At the r2SCAN+rVV10 shifted to the HSE06 gap level, ZnRb2Cs2As2 in R-3m shows a calculated blueshift of the absorption onset from the bandgap of 0.85 eV, a photon energy hν at the 10 per micron onset of direct absorption of 2.44 eV, an absorption coefficient at 589 nm from direct transitions of 0.92 per μm and an ideal solar cell efficiency for a 0.5 μm thick absorber with direct absorption only of 11.9 %.

At the PBEsol level, InGa2B2As5 in R3m shows a frequency of the lowest Γ-point optical mode (negative values denote imaginary frequencies) of 36.52 cm⁻¹.

At the r2SCAN+rVV10 level, Pnna GeAsSe(001) on I-4 ZnGa2S4(100) shows an ideal work of separation (W_sep) of 0.19 J/m², a shortest nearest-neighbour distance across the interface of 3.30 Å and an interface dipole (ID) of 0.09 eV.

At the r²SCAN level, NbRu3Ni2Al4 in Amm2 shows an a-axis length of 3.078 Å, a cell parameter along the b axis of 4.182 Å and a c-axis lattice parameter of 20.66 Å.

At the HSE06 level, Co2MgSrSi2 in P-3m1 (remark: doubtful) shows a frequency of the lowest Γ-point optical mode (negative values denote imaginary frequencies) of 100.1 cm⁻¹.

At the r2SCAN+U level, Ga2MnO4 in Fd-3m shows a MFP above which phonons contribute half of κ_L at 300 K from the Boltzmann transport equation with r²SCAN+U of 109.6 nm, a four-phonon scattering fraction for heat-carrying modes at 300 K from the Boltzmann transport equation with r2SCAN+U of 3.7 % and an enhancement of lattice thermal conductivity by isotopic purification at 300 K (r2SCAN+U) of 0.8 %.

According to r²SCAN, MgB4 in Pnma has a mass-specific isochoric heat capacity at 298 K of 1.01 kJ/(kg K).

At the r²SCAN level, Pt4TiZr2Sb4 in I-42m shows an energy separation between the two highest valence bands of 0.17 eV.

At the PBEsol level, Sr4Br3Cl5 in Pm (under +3.6% shear between [100] and [010]) shows a frequency of the lowest Γ-point optical mode (negative values denote imaginary frequencies) of 29.02 cm⁻¹, an average ε_∞ of 3.001 and a long-wavelength index of refraction (isotropic average) of 1.732.

According to HSE06, Li2Au4YLa5 in I4mm has a volume of 27.6 Å³ per atom.

At the LDA level, phosphorus on the nitrogen site (PN) (site 2 of 5) in Ti3Hf4C2N5 in R3m (x_P = 6.67%) shows a density of electronic states g(E) within roughly 0.4 eV on either side of the Fermi level of 0.315 states/eV per atom.

According to r²SCAN, ZnRhLa3 in C2/m has a Bader volume averaged over La sites of 27.6 Å^3, a Bader volume averaged over Rh sites of 28.2 Å^3 and a Bader volume averaged over Zn sites of 29.7 Å^3.